When La3GdCd12 (space group P-6m2) is calculated with MACE-MPA-0 (machine-learned potential), the cell volume V (16 atoms) is 423.7 Å³ and the volume per atom is 26.48 Å³. When SiGe (space group P6_3/mmc) is calculated with CHGNet 0.3.0 (machine-learned potential) (remark: doubtful: it relaxed to a cell whose proportions differ from the given one's by over 8%), the unit cell volume is 70.59 Å³ and the number of formula units Z is 2. When ordered Sc0.5In0.5N (space group R-3m) is calculated with PET-OMAD-S (machine-learned potential), the unit-cell volume (hexagonal axes) is 284.3 Å³, the number of atoms in the cell is 24 and the volume per atom is 11.85 Å³. When the rubidium silver niobium oxide Rb2AgNbO4 (space group I-4) is calculated with r2SCAN, the conventional cell volume (16 atoms) is 311.5 Å³. When C12H16ZnN2S8 (space group C2/m) is calculated with rVV10, the volume of the conventional unit cell is 1029 Å³ and the number of formula units Z is 2. We ran PBE on NaSb3O9 (space group P6/mmm) and found that its unit cell volume (13 atoms) is 193.6 Å³ and its volume per atom is 14.89 Å³. When the strontium copper iridium oxide Sr4Cu3IrO12 (space group Im-3m) is calculated with r2SCAN, the volume of the unit cell is 466.0 Å³, the number of atoms in the cell is 40 and the volume per atom is 11.65 Å³. When the magnesium iridium oxide MgIr2O4 (space group Fd-3m) is calculated with r2SCAN, the unit cell volume (56 atoms) is 650.2 Å³ and the volume per atom is 11.61 Å³. We ran PBEsol on CoMo intermetallic (space group R-3m) (remark: not the ground state) and found that its unit cell volume (hexagonal axes) is 77.04 Å³ and its number of atoms in the cell is 6. When Ag5Sn2Se7 (space group C2) is calculated with r2SCAN+rVV10, the unit cell volume (Z = 2) is 753.2 Å³. We ran r2SCAN on Pr2Ni intermetallic (space group C2/m) and found that its volume of the unit cell (12 atoms) is 332.4 Å³. When KPO3NH3 (space group P21/c) is calculated with r2SCAN, the unit cell volume (Z = 4) is 430.9 Å³. When the hafnium cobalt silicide HfCoSi (space group Pnma) is calculated with r2SCAN, the cell volume (12 atoms) is 172.0 Å³ and the volume per atom is 14.33 Å³. We ran r2SCAN+D3(BJ) on ordered Mo0.75W0.25Se2 (space group P-6m2) and found that its unit-cell volume (12 atoms) is 247.8 Å³. When AlBN2 (space group P-4m2) is calculated with PET-OMAD-S (machine-learned potential), the cell volume is 32.26 Å³ and the number of atoms in the cell is 4. We ran PBEsol on UNBr (space group P4/nmm) and found that its volume of the unit cell is 122.7 Å³, its number of atoms in the cell is 6 and its volume per atom is 20.44 Å³.